PBE run on Ni3Ag3Sn2 [Pm, monoclinic] finished: unit cell volume (8 atoms) = 132.5 Å³, volume per atom = 16.57 Å³
vdW-DF2 run on FePtPdCu [I-4m2, tetragonal] finished: unit cell volume = 121.7 Å³, number of formula units Z = 2
r2SCAN+rVV10 run on BiAs [R3m] finished: unit cell volume (hexagonal axes) = 167.2 Å³, number of formula units Z = 3, volume per atom = 27.86 Å³
HSE06+D3(BJ) run on ZrTaVMoS8 [Pmm2] finished: unit cell volume = 217.7 Å³, number of atoms in the cell = 12, volume per atom = 18.14 Å³